DFT results

Within r2SCAN meta-GGA, NSi3Zr5 (space group P6_3/mcm) is found to have a phonon energy below which half of the resistivity at 77 K lies of 9.7 meV. C2NiTb (space group Amm2) was studied in r2SCAN meta-GGA, where its phonon energy below which half of the resistivity at 77 K lies equals 9.5 meV. A15 AuZr3 was studied in r2SCAN meta-GGA, where its phonon energy below which half of the resistivity at 77 K lies equals 13 meV. TiNb3Ga2C2 (space group P3m1) was studied in r2SCAN meta-GGA, where its phonon energy below which half of the resistivity at 77 K lies equals 15 meV. Within r2SCAN meta-GGA, As4La8PS3 (space group R-3m) is found to have a phonon energy below which half of the resistivity at 77 K lies of 14 meV. Within r2SCAN meta-GGA, LaPtIn (space group P-62m) is found to have a phonon energy below which half of the resistivity at 77 K lies of 9.3 meV. Within r2SCAN meta-GGA, NbP (space group P-6m2) is found to have a phonon energy below which half of the resistivity at 77 K lies of 22 meV. Within PBEsol+SOC, CaSn3 (space group Pm-3m) is found to have a phonon energy below which half of the resistivity at 77 K lies of 9.4 meV. Within PBEsol+SOC, AsMgPt5 (space group P4/mmm) is found to have a phonon energy below which half of the resistivity at 77 K lies of 11 meV. Within PBEsol+SOC, Pt2Ta (space group Cmcm) is found to have a phonon energy below which half of the resistivity at 77 K lies of 9.7 meV. Within r2SCAN meta-GGA, Ta8W (space group I4/mmm) is found to have a phonon energy below which half of the resistivity at 77 K lies of 13 meV. Within r2SCAN meta-GGA, B2Rh3Y (space group P6/mmm) is found to have a phonon energy below which half of the resistivity at 77 K lies of 9.5 meV.